tetragonal neodymium oxytelluride (#139) | r²SCAN shifted to the HSE06 gap | static index of refraction (electronic only) 2.49 | high-frequency relative permittivity 6.18 | index of refraction at 589 nm 2.66 | double refraction at long wavelengths 0.198 | birefringence at 589 nm 0.286 | photon energy hν at the 1 per micron onset of direct absorption 2.96 eV
K2NiF4-type Ca2SiO4 (I4/mmm), H substituting for O (next to 2 Si), 1 in 20 | DFT-HSE06 | length of lattice vector a 3.582 Å | c-axis length 11.65 Å | average distance from the dopant site to its 2 nearest neighbors 1.843 Å | atomic volume change ΔΩ/Ω<sub>0</sub> 1.083 %
orthorhombic silver orthothiophosphate (#31) | DFT-PBEsol | softest optical mode frequency at q = 0 (negative if unstable) 30.18 cm-1
BiSeI (P21/m) | HSE06+D3 | theoretical density 6.256 g cm⁻³ | mean nearest-neighbor separation 2.930 Å | length of lattice vector a 6.923 Å | b-axis length 4.229 Å | c-axis length 7.530 Å | β (conventional cell) 92.73 degrees; vs measured: BiSeI (Pnma): density = 7.16 g/cm³ (298 K, X-ray)
monoclinic yttrium oxide fluoride (#15), (110) face | DFT-r2SCAN | surface energy σ 1.06 J m-2
CeNiC2 (Amm2) | DFT-r2SCAN | average Bader charge of Ce 1.67 e | average Bader charge of Ni 0.14 e | average Bader charge of C -0.91 e
rhombohedral GaBiF<sub>6</sub> (#148), +1% biaxial strain in the (11-20) plane | PBE0+SOC | softest optical mode frequency at q = 0 (negative if unstable) 67.67 cm-1
SrPt4As6 (C2/c) | DFT-HSE06 | calculated band-gap energy 0.44 eV
trigonal MoWScO<sub>6</sub> (#163), at 600 K | r²SCAN+U | κ<sub>L</sub> 5.2 W m-1 K-1 | lattice thermal conductivity without isotope scattering 5.3 W m-1 K-1 | phonon thermal conductivity for a grain size of 100 nm 3.5 W m-1 K-1 | phonon thermal diffusivity D<sub>ph</sub> 1.6 mm²/s | C<sub>V</sub> per unit volume 3.27 MJ/(m³ K) | heat-capacity-weighted mean anharmonic linewidth relative to frequency (%) 3.6
rhombohedral Sr<sub>2</sub>AgTlI<sub>6</sub> (#146) | r²SCAN+rVV10 | E_above_hull 62 meV per atom | cohesion energy 3.13 eV/atom | theoretical density 4.91 g cm⁻³ | ΔE<sub>f</sub> with SOC -1.282 eV/atom
D022 Ni<sub>3</sub>Mo | DFT-HSE06 | D(E) averaged from about 0.2 eV below to about 0.2 eV above E<sub>F</sub> 0.530 states/eV per atom | Fermi-surface average of v<sub>F</sub> 4.476 10⁵ m/s | Voigt–Reuss–Hill shear modulus 102.5 GPa | Hill-averaged Young's modulus 271.5 GPa | C11 352.9 GPa | C12 232.2 GPa
tetragonal GaNaPo<sub>2</sub> (#140) | DFT-HSE06 | calculated band-gap energy 0.30 eV
orthorhombic strontium zirconium oxide (#62), N on the O site (N<sub>O</sub>), site 8d at 0.21 0.54 0.71, in the growth that favours it most | r²SCAN with HSE06 band edges (remark: further charges may be stable) | charge-state +3 formation energy (E<sub>F</sub> at the VB maximum) -3.10 eV | charge-state +2 formation energy (E<sub>F</sub> at the VB maximum) -1.72 eV | charge-state 0 formation energy (E<sub>F</sub> at the VB maximum) 1.99 eV | charge-state -1 formation energy (E<sub>F</sub> at the VB maximum) 4.14 eV
a-Si–Y–La–O–N (26.1 at.% Si, 7.3 at.% Y, 5 at.% La, 43.8 at.% O and 17.9 at.% N) | a learned potential | mass per unit volume 3.730 g cm⁻³ | atomic number density 74.279 atoms/nm³ | average cation coordination 4.882
cotunnite-type BaH<sub>2</sub>(100) with an orthorhombic AgCu<sub>2</sub>PS<sub>4</sub>(010) overlayer | r²SCAN+rVV10 with HSE06 band edges | VBO (AgCu<sub>2</sub>PS<sub>4</sub> relative to BaH<sub>2</sub>) 0.74 eV
monoclinic NpO<sub>8</sub>I<sub>2</sub> (#14) | r²SCAN+rVV10 | valence-band separation E<sub>v1</sub> − E<sub>v2</sub> within the VBM spin channel 0.00 eV | energy separation between the spin-up and spin-down valence-band maxima 0.87 eV
film of Ag(001) on fluorite-structured BaF<sub>2</sub>(110) | r²SCAN+rVV10 (remark: this method failed a lab check: a work of adhesion's change between two substrates) | ideal work of separation 0.35 J m-2 | interfacial work of adhesion (bounded above by 2γ of the metal) 0.35 J m-2 | contact angle 137 degrees
tetragonal bismuthyl chloride (#129), S on the Cl site (S<sub>Cl</sub>) | r²SCAN+rVV10 with HSE06 band edges (remark: further charges may be stable) | 300 K emission peak width (FWHM) for capture of a CBM electron by the 0 charge state 0.50 eV
Pd3FePt4 (P4/mmm), on the lattice of Mn3FePt4 | HISS | calculated band-gap energy 0.00 eV
orthorhombic PuAuRbTe<sub>3</sub> (#63) | r²SCAN+rVV10 | average Bader charge of Rb 0.79 e | average Bader charge of Au -0.40 e | average Bader charge of Pu 1.60 e | average Bader charge of Te -0.66 e
monoclinic U<sub>2</sub>AgTl<sub>3</sub>Te<sub>6</sub> (#12) | r²SCAN+rVV10 | free-carrier plasma frequency 0.64 eV | r.m.s. Fermi speed 1.72 ×10⁵ m/s | resistivity–mean free path product (ρλ) 224 ×10⁻¹⁶ Ω m² | minimum plasma energy ħω_p 0.22 eV | highest plasma frequency ω<sub>p</sub> in any direction 0.99 eV | ρλ product along the best axis 101 ×10⁻¹⁶ Ω m²
PdPt3Si4 (P-1), -1.5% uniaxial strain along [100] | DFT-r2SCAN | calculated band-gap energy 0.00 eV
tetragonal AlNiPt<sub>2</sub> (#123) | DFT-PBEsol (remark: without LO-TO splitting) | top zone-centre optical mode 286 cm-1
rhombohedral RhCaSb<sub>2</sub> (#160) | r²SCAN+rVV10 | free-carrier plasma frequency 3.52 eV | r.m.s. Fermi speed 5.37 ×10⁵ m/s | resistivity–mean free path product (ρλ) 22.5 ×10⁻¹⁶ Ω m² | minimum plasma energy ħω_p 2.65 eV | highest plasma frequency ω<sub>p</sub> in any direction 3.88 eV | ρλ product along the best axis 18.1 ×10⁻¹⁶ Ω m²